DFT results

| formula | symmetry | system | method | result |
|---|---|---|---|---|
| orthorhombic CuAlSeS | I2₁2₁2₁, #24 | - | DFT-r2SCAN | upper limit of the phonon spectrum 454 cm-1; highest LO phonon frequency at Γ 454 cm-1; phonon band centre 218 cm-1; θD (from mean phonon frequency) 419 K; largest gap in the phonon spectrum 51 cm-1; zero-point energy 40.6 meV per atom |
| SrNi2Sb2 | P4/nmm | neutral Sr vacancy, 30-atom cell | DFT-PBEsol | density of states within about 0.4 eV of the Fermi energy 0.614 states/eV per atom |